DFT results

Q: What does DFT-PBE give for TaNb3As2N2 [No. 25]?
A: The volume of the conventional unit cell (8 atoms) is 115.2 Å³ and the volume per atom is 14.41 Å³.

Task: estimate the MEAM (force field) result for PtCu5 [No. 10].
Answer: volume of the unit cell 74.92 Å³ and number of atoms in the cell 6

Task: estimate the DFT-r2SCAN result for Ti2TaWN4 [No. 139].
Answer: unit cell volume 159.1 Å³ and number of formula units Z 2

Q: What does DFT-r2SCAN give for Sr3Ni2Ga3 [No. 63]?
A: The unit cell volume is 755.8 Å³ and the number of atoms in the cell is 32.

Q: What does r²SCAN+rVV10 give for W4SeS2Te5 [No. 8]?
A: The volume of the unit cell (24 atoms) is 565.1 Å³.

Task: estimate the DFT-r2SCAN result for Hf4NbC5 [No. 87].
Answer: conventional cell volume 244.0 Å³ and number of atoms in the cell 20

Q: What does r²SCAN+rVV10 give for AuNiTe2 [No. 166]?
A: The volume of the unit cell (hexagonal axes, Z = 3) is 250.6 Å³.

Task: estimate the DFT-PBEsol result for Ti3Al3C5 [No. 194].
Answer: cell volume 231.1 Å³ and number of formula units Z 2

Task: estimate the DFT-r2SCAN result for LaNi3Pt2 [No. 65].
Answer: conventional cell volume (12 atoms) 190.2 Å³

Q: What does r²SCAN+U give for Pb2MgFeO6 [No. 146]?
A: The unit-cell volume (hexagonal axes, Z = 3) is 369.6 Å³ and the volume per atom is 12.32 Å³.

Task: estimate the r²SCAN+rVV10 result for MgAl10O16 [No. 160].
Answer: unit cell volume (hexagonal axes, 81 atoms) 748.4 Å³ and volume per atom 9.240 Å³

Task: estimate the r²SCAN+rVV10 result for RbNaS [P4/nmm].
Answer: unit cell volume 163.3 Å³ and number of formula units Z 2